Simulation summary

compound; symmetry; method; remark; energy relative to the composition-weighted average of Si4CGe3 and Sn4CGe3 in their Amm2 forms [meV per atom]
Sn2Si2CGe3; #38; GGA-PBEsol; doubtful: the cell and its end members may not have kept one structure; 6.053